DFT results

At the r2SCAN+rVV10 level, the (111) surface of zinc-blende HgSe [F-43m] (ending in Se over Hg and, on the other side, ending in Hg over Se) shows a mean surface energy γ of 0.68 J m⁻² and a mean direction-averaged surface stress (tensile positive) of -0.7 N/m.
According to r2SCAN, the (010) Pt2AuZn4 surface [#65] (Pt-terminated, with 2 Zn beneath and, on the other side, AuZn2-terminated, with Pt beneath) has a mean surface energy γ of 1.14 J m⁻² and a mean direction-averaged surface stress (tensile positive) of 2.5 N/m.
At the r2SCAN level, the (101) surface of Zr2TiAg [P4/mmm] (ending in Ti over Zr and, on the other side, ending in Zr over Ag) shows a mean surface energy γ of 1.77 J m⁻² and a mean direction-averaged surface stress (tensile positive) of 2.0 N/m.
According to r2SCAN, the (110) ZrPd5 surface [#65] (Pd-terminated, with Pd, Pd and Zr beneath and, on the other side, Pd-terminated, with Pd and Zr beneath) has a mean surface energy γ of 1.96 J m⁻² and a mean direction-averaged surface stress (tensile positive) of 1.7 N/m.
According to r2SCAN, the (11-20) surface of BaBPO5 [P3121] (ending in 2 O over 2 O, Ba2P2, 2 O, B, O, 2 O and 2 O and, on the other side, ending in 2 O over BaP, 2 O and 2 B) has a mean surface energy γ of 0.65 J m⁻², a position of filled surface states above the valence band edge of 0.49 eV, an E_CBM − ESS (lowest unoccupied surface state) of 0.77 eV and a mean direction-averaged surface stress (tensile positive) of 1.0 N/m.
According to r2SCAN, the (001) Ca3Zn4Si4 surface [#71] (Zn-terminated, with Si beneath and, on the other side, Ca-terminated, with Si beneath) has a mean surface energy γ of 1.07 J m⁻² and a mean direction-averaged surface stress (tensile positive) of 0.4 N/m.
According to r2SCAN, the (10-11) Co4GaGe3 surface [#146] (CoGe-terminated, with Ge beneath and, on the other side, Co-terminated, with Ga beneath) has a mean surface energy γ of 1.44 J m⁻² and a mean direction-averaged surface stress (tensile positive) of 3.2 N/m.
At the r2SCAN level, the (10-11) LaIr3B2 surface [#191] (Ir-terminated, with B beneath and, on the other side, B-terminated, with LaIr2 beneath) shows a mean surface energy γ of 1.54 J m⁻² and a mean direction-averaged surface stress (tensile positive) of 0.7 N/m.